Computed values

Ba₂MgAg₄Zn₃ [P-4m2] by DFT (r2SCAN) → formation energy per atom -0.2 eV/atom
ThSiTe [I4/mmm] by r2SCAN+rVV10 → formation energy per atom -1.0 eV/atom
HfIrCu₄ [F-43m] by PET-OMat-S (machine-learned potential) → formation energy per atom -0.3 eV/atom
CuAuWTe₄ [P-42c] by DFT (r2SCAN) → formation energy per atom -0.1 eV/atom